Formula, Symmetry, Functional, Result
Au3Ho, Pmmn, r²SCAN, cell volume V (8 atoms) 155.9 Å³; volume per atom 19.49 Å³
InNaK2H6, Fm-3m, r²SCAN, volume of the unit cell (Z = 4) 590.4 Å³
GaCu3, P63/mmc, r²SCAN, cell volume 96.88 Å³; number of atoms in the cell 8
Cd2GeSe4, I-42m, LDA, unit cell volume 367.9 Å³; number of atoms in the cell 14